| Crystal | Symmetry | Theory | m_orb(Mn) for M ∥ c [μ_B] |
|---|---|---|---|
| CsBa2Mn2F11 | I4/mmm | r²SCAN + SOC | -0.027 |